First-principles data

At the r2SCAN level, the neutral nitrogen vacancy (VN) in Zn2Zr4N in Fd-3m (nitrogen chemical potential at its upper limit) shows an E_f of 4.62 eV.
At the BEEF-vdW level, the neutral calcium vacancy (VCa) in AlGa4Au3Ca2 in P-4m2 (vs. pure elements, 30 atoms/cell) (remark: doubtful: it includes the strain energy of another functional's geometry) shows an E_f of 2.75 eV.
At the r2SCAN+rVV10 level, a neutral Pt vacancy (next to 5 Ni and 7 Pt) in Pt7Ni5 in P2/m (24-atom cell, Pt-rich) (remark: doubtful: it includes the strain energy of another functional's geometry) shows an E_f of 1.55 eV.
At the LAK level, a neutral tin-on-calcium antisite defect (SnCa) (8-fold site) in SnCa2S4 in Ama2 (vs. pure elements, 28 atoms/cell) (remark: doubtful: it includes the strain energy of another functional's geometry) shows an E_f of 4.27 eV.
According to PBEsol, the neutral hafnium vacancy (VHf) (site 1 of 2) in SnHf2Pb3O9 in P3m1 (vs. pure elements, 30 atoms/cell) has an E_f of 15.72 eV.
According to r2SCAN, a neutral sulfur-on-tellurium antisite defect (STe) (site 3 of 3) in ZnCd5S3Te3 in Cm (vs. pure elements, 36 atoms/cell) has an E_f of -0.44 eV.
At the PET-OMat-S (machine-learned potential) level, the neutral copper vacancy (VCu) (next to 6 Au, 4 Cu and 2 Pt) in Cu6Au5Pt in Immm (vs. pure elements, 36 atoms/cell) shows an E_f of 0.72 eV.
According to PBEsol, a neutral oxygen interstitial (O_i) in Ba3SbO6 in R-3 (vs. pure elements, 30 atoms/cell) has an E_f of -0.08 eV.
At the r2SCAN level, a neutral selenium-on-lead antisite defect (SePb) in Pb2MgS2Se in P-3m1 (vs. pure elements, 24 atoms/cell) shows an E_f of 2.39 eV.
At the WC level, a neutral lithium-on-niobium antisite defect (LiNb) in Nb2BaLi2O7 in I4/mmm (vs. pure elements, 24 atoms/cell) (remark: doubtful: it includes the strain energy of another functional's geometry) shows an E_f of 11.44 eV.
At the optPBE-vdW level, a neutral copper-on-lithium antisite defect (CuLi) in Cu2Li2TeO6 in C2/m (vs. pure elements, 33 atoms/cell) (remark: doubtful: it includes the strain energy of another functional's geometry) shows an E_f of 3.46 eV.
At the r2SCAN level, the neutral chromium vacancy (VCr) in Ir3Cr in Pm-3m (chromium chemical potential at its upper limit) shows an E_f of 3.22 eV.